When FeScTeO6 [P4_2nm] is calculated with r2SCAN+U, the theoretical least direct gap is 2.23 eV and the theoretical band gap with spin-orbit coupling is 2.21 eV. We ran r2SCAN on Au2SiS3 [Cc] (remark: doubtful: two programs disagree under PBEsol) and found that its theoretical smallest direct gap is 2.395 eV.